Simulation summary

formula  space group  theory  result
YIn2Al  P4/mmm  PET-OMAD-S (machine-learned potential)  conventional cell volume 88.29 Å³; number of formula units Z 1
ZnCdP2O6  R3  SevenNet-0+D3(BJ) (machine-learned potential)  volume of the unit cell (hexagonal axes) 448.8 Å³; number of atoms in the cell 30
barium zinc tungstate (Ba2ZnWO6)  Fm-3m  DFT (PBE)  unit cell volume (40 atoms) 554.1 Å³
Ta6MoRh  Cmmm  r²SCAN-L  unit-cell volume 275.3 Å³; number of atoms in the cell 16; volume per atom 17.21 Å³
nickel phosphorus trisulfide (NiPS3)  C2/m  DFT-LDA  volume of the unit cell (20 atoms) 337.6 Å³
Fe13Ir3  P4/mmm  r2SCAN meta-GGA  unit cell volume 199.4 Å³; number of atoms in the cell 16; volume per atom 12.46 Å³
Co3Si  Pm-3m  PET-OMat-S (machine-learned potential)  unit cell volume 42.38 Å³; number of formula units Z 1
TiCuAl2  P4/mmm  DFT (PBEsol)  unit-cell volume 57.21 Å³; number of atoms in the cell 4; volume per atom 14.30 Å³
Lu2O2Se  P-3m1  HSE06 hybrid DFT  cell volume V (Z = 1) 81.70 Å³; volume per atom 16.34 Å³
BeCdHgSe3  P3m1  DFT (PBEsol)  cell volume V 146.1 Å³; number of atoms in the cell 6
Cd2SO  P4/mmm  PET-OMat-S (machine-learned potential)  unit cell volume (Z = 1) 69.72 Å³; volume per atom 17.43 Å³
Rb2HgBe15NiHf16Te16  P1  r²SCAN+rVV10  unit cell volume (Z = 1) 1194 Å³